When MnFeO3(OH) (Pmn2_1) is calculated with r2SCAN+U, the shear modulus μ is 114 GPa and the E-modulus is 282 GPa.